Calculated properties

rhombohedral potassium thallium aluminum chloride KTlAl2Cl8 in R-3
functional: r2SCAN+rVV10
ab-plane effective electron mass: 2.2 mₑ
effective electron mass in the c direction: 12 mₑ

orthorhombic rubidium sodium palladium oxide RbNa2PdO2 in Pnnm
functional: DFT (r2SCAN)
conduction-band effective mass along b: 4.7 mₑ
electron effective mass along [100]: 21 mₑ

triclinic C24H32FeN2O10 in P-1
functional: r2SCAN+rVV10
conduction-band effective mass at 9° to the b direction: 2.3 mₑ
effective electron mass at 11° to the [101] direction: 4.0 mₑ
electron effective mass at 27° from the normal to the bc plane: 7.7 mₑ

triclinic C13H11NO5 in P-1
functional: r2SCAN+rVV10
effective electron mass at 2° to the [1−11] direction: 3.6 mₑ
effective electron mass at 15° to the [110] direction: 14 mₑ
effective electron mass at 19° to the [1−1−1] direction: 15 mₑ